Computed values

Crystal & Space group & System & Method & Remark & Result \\
\hline
ordered Hf$_{0.5}$Zr$_{0.5}$O$_{2}$ & Pc & complex of a lanthanum atom occupying a hafnium lattice site and an yttrium atom occupying a hafnium lattice site, an ordered alloy & PBE0 & the host may rearrange around La_Hf–Y_Hf(+2); the host may rearrange around La_Hf–Y_Hf(+1) & trap level E$_{t}$ − E$_{v}$ (2+/+) 0.85 eV \\
C$_{12}$H$_{9}$ClN$_{4}$OS & P-1 & - & HSE & - & computed band gap E$_{g}$ 3.1 eV \\